Computed values

Within r²SCAN, with faces that a learned potential relaxed and DFT didn't, La$_{6}$Sn$_{2}$C in Fm$\bar{3}$m (face: (1 0 0)) is found to have a formation energy of a 5 nm nanoparticle from MLIP-relaxed slabs (no DFT relaxation) of -0.364 eV per atom.